* C34H44 [P-1]: HISS (remark: doubtful) mean electron effective mass 4.28 electron masses
* Ag1 F6 Hf1 Na1 [P-31c]: DFT (r2SCAN) mean electron effective mass 0.66 electron masses
* Cs1 Ir1 O6 Ta1 [Imma]: DFT (r2SCAN) mean electron effective mass 1.50 electron masses
* Cl2 F4 K2 Mn1 [I4/mmm]: r²SCAN+U mean electron effective mass 2.00 electron masses